Task: estimate the DFT (r2SCAN) result for Pa3Si in Pm-3m (remark: metallic, and in good metals electrons carry most of the heat).
Answer: average sound velocity v_m 2.28 km/s, maximum speed of sound in any direction 4.38 km/s, minimum acoustic velocity v_min over all propagation directions 1.39 km/s, longitudinal acoustic impedance of the polycrystalline aggregate 52.2 MRayl and Cahill minimum thermal conductivity κ_min at 300 K 0.55 W/m-K

Q: What does hybrid DFT (HSE06) give for ThMgAsN in R-3m?
A: The calculated band-gap energy is 2.03 eV.

Q: What does DFT (r2SCAN) give for ScMgAu2Al2 in P-3m1?
A: The C11 is 218 GPa, the C12 is 84.8 GPa, the C13 is 49.8 GPa, the C33 is 117 GPa, the C44 is 31.8 GPa and the C14 is -6.7 GPa.

Q: What does DFT (r2SCAN) give for CoNi6Zn in P4/mmm?
A: The bare Drude plasma energy is 5.67 eV, the smallest principal value of unscreened ħω_p is 5.23 eV, the energy of the lowest-lying plasmon is 11.35 eV, the −ε′/ε″ (633 nm) is 0.59, the total solar absorptance of an opaque surface is 28 % and the daylight transmittance of a 10 nm film is 20 %.